DFT results

1. Hf$_{2}$Co$_{2}$Pt in P4/mbm, No. 127: PET-OMat-S (machine-learned potential) C$_{44}$ 65.56 GPa, ν (Hill average) 0.372, polycrystalline P-wave velocity 4.122 km s⁻¹, aggregate shear-wave velocity V$_{S}$ 1.863 km s⁻¹, Debye temperature from elastic constants 250.8 K
2. PdGa in Pm-3m, No. 221: PBEsol C$_{44}$ 48.00 GPa, ν (Hill average) 0.411, polycrystalline P-wave velocity 4.458 km s⁻¹, aggregate shear-wave velocity V$_{S}$ 1.729 km s⁻¹, Debye temperature from elastic constants 240.1 K
3. Ta2WCo9 in R3m: MACE-MPA-0 (machine-learned potential) C$_{44}$ 98.06 GPa, ν (Hill average) 0.297, polycrystalline P-wave velocity 5.638 km s⁻¹, aggregate shear-wave velocity V$_{S}$ 3.032 km s⁻¹, Debye temperature from elastic constants 440.3 K
4. AuVS$_{2}$ in R-3m, No. 166: SevenNet-l3i5 (machine-learned potential) C$_{44}$ 19.16 GPa, ν (Hill average) 0.349, polycrystalline P-wave velocity 3.855 km s⁻¹, aggregate shear-wave velocity V$_{S}$ 1.855 km s⁻¹, Debye temperature from elastic constants 238.7 K
5. TiCu$_{2}$Ga in P4/mmm, No. 123: SevenNet-l3i5 (machine-learned potential) C$_{44}$ 49.66 GPa, ν (Hill average) 0.356, polycrystalline P-wave velocity 4.979 km s⁻¹, aggregate shear-wave velocity V$_{S}$ 2.355 km s⁻¹, Debye temperature from elastic constants 328.2 K
6. CdBe$_{2}$ZnS$_{4}$ in P3m1, No. 156: SevenNet-l3i5 (machine-learned potential) C$_{44}$ 24.77 GPa, ν (Hill average) 0.323, polycrystalline P-wave velocity 5.607 km s⁻¹, aggregate shear-wave velocity V$_{S}$ 2.865 km s⁻¹, Debye temperature from elastic constants 361.9 K
7. ZnY2O4 in Fd-3m: PBEsol C$_{44}$ 66.99 GPa, ν (Hill average) 0.290, polycrystalline P-wave velocity 6.408 km s⁻¹, aggregate shear-wave velocity V$_{S}$ 3.487 km s⁻¹, Debye temperature from elastic constants 480.5 K
8. Pb$_{3}$GeSe$_{4}$ in R-3m, No. 166: PET-MAD-S 1.6 (machine-learned potential) C$_{44}$ 39.71 GPa, ν (Hill average) 0.283, polycrystalline P-wave velocity 3.338 km s⁻¹, aggregate shear-wave velocity V$_{S}$ 1.838 km s⁻¹, Debye temperature from elastic constants 201.3 K